Simulation summary

Task: estimate the r2SCAN result for TiYN in P63/mmc.
Answer: ρ 5.18 g/cc, energy above the convex hull of competing phases 280 meV/atom, cohesive energy E_c 5.63 eV per atom and N(E_F) 0.65 per eV per atom

Q: What does r2SCAN with HSE06 band edges give for Zr on Tb's site in TbTaO4 in C2/c?
A: The unpaired electron count excluding 4f shells at charge +1 is 0.00, the unpaired electron count excluding 4f shells at charge 0 is 1 and the unpaired electron count excluding 4f shells at charge -1 is 0.00.